{"formula": "Kr", "sg": "Fm-3m", "xc": "r²SCAN+D4", "unit cell volume [Å³]": 183.2, "number of atoms in the cell": 4}